First-principles data

Lu2OSeF2 (space group No. 166), +1% biaxial strain in the (11-20) plane
functional: r²SCAN
volume: 15 Å³ per atom

RbAgSrI4 (space group No. 11)
functional: r2SCAN+rVV10
volume: 40 Å³ per atom